Calculated properties

Formula & Symmetry & System & Method & Remark & Result \\
\hline
Be4TeO7 & F-43m & - & r2SCAN & - & conduction-band Fröhlich electron–phonon coupling constant 1.17; electron polaron binding energy 133 meV; electron polaron effective mass 0.43 m₀; valence-band Fröhlich constant 2.94; polaron binding energy for holes 342 meV; polaron-renormalised hole mass 4.9 m₀ \\
W3VCN & Imm2 & -3% (010) biaxial strain & PBEsol+DMFT & - & largest local d moment surviving at long times in the paramagnet 0.126 Bohr magnetons; largest instantaneous d-electron local moment 1.771 Bohr magnetons; mass enhancement factor 1.100 \\
I4/mcm W2B(001) on Cmcm Sr3Sn2O7(100) & - & - & r2SCAN+rVV10 & this method failed a lab check: work of separation & interfacial work of separation 1.58 J/m² \\
Ba3Ir2O9 & R-3c & - & r2SCAN+rVV10 & - & modulus of elasticity in shear 39 GPa; tensile modulus 101 GPa \\
Cs2H6TeO6Cl2 & P21/c & electrons & r2SCAN+SOC & - & S at carrier concentration 1e+18 cm⁻³ and T = 300 K -475 uV/K; S at carrier concentration 1e+19 cm⁻³ and T = 300 K -281 uV/K; S at carrier concentration 1e+20 cm⁻³ and T = 300 K -114 uV/K \\
CdZnS2 & R3m & - & HSE06 & - & calculated E_g (direct) 2.43 eV; bandgap calculated with spin–orbit coupling (SOC) 2.42 eV \\
ScZrV2O6 & P1 & - & r2SCAN+U & - & ΔE to next VB (same spin) 0.06 eV \\
MnRu5Ir6 & Cmmm & - & r2SCAN & - & Mn 3d partial density of states at the Fermi level per eV per Mn atom 0.57; Ru 4d partial density of states at the Fermi level per eV per Ru atom 1.04; Ir 5d partial density of states at the Fermi level per eV per Ir atom 0.68 \\
Ba2Mg4Sn3Ge & P-4m2 & - & r2SCAN & - & mean net atomic charge of Ba from Bader analysis 1.23 e; mean net atomic charge of Mg from Bader analysis 1.45 e; mean net atomic charge of Sn from Bader analysis -2.25 e; mean net atomic charge of Ge from Bader analysis -1.51 e \\
ScZnAl2 & P4/mmm & - & r2SCAN & - & maximum phonon energy 46 meV \\
Cs4ZnAsP & R3m & - & LDA & - & V/N 39.9 Å³/atom \\
Cr5Rh & P4/mmm & - & r2SCAN & - & interband part of Im ε(ω) at a photon energy of 3 eV 22; interband part of Im ε(ω) at a photon energy of 5 eV 14 \\